First-principles data

cubic NaCl (110) with a cubic LuPd (110) overlayer
functional: r²SCAN+rVV10
remark: this method failed a lab check: work of separation
interfacial work of separation: 0.634 J m-2

tetragonal Ti2N (110) with a monoclinic Hf2Te (001) overlayer
functional: r²SCAN+rVV10
interfacial work of separation: 2.32 J m-2
shortest interfacial contact distance: 2.66 Å
ΔΦ (Hf2Te relative to Ti2N): 0.07 eV

trigonal Te (10-10) with a tetragonal Mo2B (101) overlayer
functional: r²SCAN+rVV10
remark: this method failed a lab check: work of separation
interfacial work of separation: 2.55 J m-2

TiO2 (112) (I4_1/amd) with a rock-salt LiF (100) overlayer
functional: r²SCAN+rVV10
interfacial work of separation: 0.397 J m-2
shortest interfacial contact distance: 1.93 Å
interface dipole: -1.41 eV

P42/mnm Ti2N(111) on Fddd TiSi2(111)
functional: r²SCAN+rVV10
interfacial work of separation: 3.33 J m-2
shortest interfacial contact distance: 1.87 Å
ΔΦ (Ti2N relative to TiSi2): -0.27 eV

pyrite-type CuS2 (100) with a L21 Co2MnAl (100) overlayer
functional: r²SCAN+rVV10
interfacial work of separation: 2.99 J m-2
shortest interfacial contact distance: 2.09 Å
ΔΦ (Co2MnAl relative to CuS2): -0.90 eV

rhombohedral Al2O3 (0001) with an ε-GaSe (0001) overlayer
functional: r²SCAN+rVV10
interfacial work of separation: 0.390 J m-2
shortest interfacial contact distance: 2.87 Å
interface dipole: -0.523 eV

hexagonal InN (10-10) with a perovskite SrBiO3 (011) overlayer
functional: r²SCAN+rVV10
interfacial work of separation: 1.23 J m-2
shortest interfacial contact distance: 2.13 Å
interface dipole: -1.35 eV

Pnma Cr3C2(100) on R-3m GeSb2Te4(0001)
functional: r²SCAN+rVV10
remark: this method failed a lab check: work of separation
interfacial work of separation: 1.97 J m-2

trigonal MgBe2N2 (0001) with a hexagonal Si3N4 (10-10) overlayer
functional: r²SCAN+rVV10
interfacial work of separation: 2.67 J m-2
shortest interfacial contact distance: 1.73 Å
interface dipole: 1.61 eV

hexagonal Ru (0001) with a tetragonal Ta2Se (001) overlayer
functional: r²SCAN+rVV10
interfacial work of separation: 1.58 J m-2
shortest interfacial contact distance: 2.44 Å
ΔΦ (Ta2Se relative to Ru): -1.39 eV

P63/mmc BN(0001) on C2/m Ga2O3(100)
functional: r²SCAN+rVV10
interfacial work of separation: 0.389 J m-2
shortest interfacial contact distance: 2.99 Å
interface dipole: -0.283 eV

cubic ScPt3 (100) with a cubic Sr3SnO (100) overlayer
functional: r²SCAN+rVV10
interfacial work of separation: 2.46 J m-2
shortest interfacial contact distance: 2.90 Å
ΔΦ (Sr3SnO relative to ScPt3): -2.25 eV

cubic GeTe (110) with an orthorhombic Ir2Si (010) overlayer
functional: r²SCAN+rVV10
remark: this method failed a lab check: work of separation
interfacial work of separation: 1.95 J m-2

Mn5Si3-type Y5Si3 (10-10) with a tetragonal Ni3P (110) overlayer
functional: r²SCAN+rVV10
interfacial work of separation: 3.08 J m-2
shortest interfacial contact distance: 2.21 Å
ΔΦ (Ni3P relative to Y5Si3): 1.89 eV

Fm-3m NbN(100) on Im-3m W(100)
functional: r²SCAN+rVV10
interfacial work of separation: 6.77 J m-2
shortest interfacial contact distance: 2.09 Å
ΔΦ (NbN relative to W): -0.96 eV

cubic Ho2O3 (110) with a monoclinic ZrS3 (001) overlayer
functional: r²SCAN+rVV10
interfacial work of separation: 0.51 J m-2
shortest interfacial contact distance: 2.98 Å
interface dipole: 0.04 eV

trigonal Sm2O2Se (01-11) with a cubic ZnS (110) overlayer
functional: r²SCAN+rVV10
interfacial work of separation: 0.569 J m-2
shortest interfacial contact distance: 2.05 Å
interface dipole: 0.912 eV

hexagonal CdS (11-20) with a hexagonal BN (0001) overlayer
functional: r²SCAN+rVV10
interfacial work of separation: 0.249 J m-2
shortest interfacial contact distance: 3.25 Å
interface dipole: -0.230 eV

wurtzite-structured AlN (11−20) with a Pt (001) overlayer
functional: r²SCAN+rVV10
remark: this method failed its lab check
interfacial work of separation: 2.84 J m-2
Wad (capped at 2γ_metal): 2.84 J m-2
wetting angle: 82 deg

Pm-3m LaCd(100) on Fm-3m TiN(100), fit 2
functional: r²SCAN+rVV10
interfacial work of separation: 1.51 J m-2
shortest interfacial contact distance: 2.52 Å
ΔΦ (LaCd relative to TiN): -0.0144 eV

orthorhombic CrSBr (001) with a cubic CsCl (100) overlayer
functional: r²SCAN+rVV10
interfacial work of separation: 0.126 J m-2
shortest interfacial contact distance: 3.66 Å
interface dipole: -1.34 eV

hexagonal LaZn5 (10-10) with a hexagonal Sc5Si3 (10-10) overlayer
functional: r²SCAN+rVV10
interfacial work of separation: 2.59 J m-2
shortest interfacial contact distance: 2.37 Å
ΔΦ (Sc5Si3 relative to LaZn5): -1.11 eV

cubic CaS (100) with a rhombohedral AlF3 (11-20) overlayer
functional: r²SCAN+rVV10
interfacial work of separation: 0.701 J m-2
shortest interfacial contact distance: 2.20 Å
interface dipole: 2.43 eV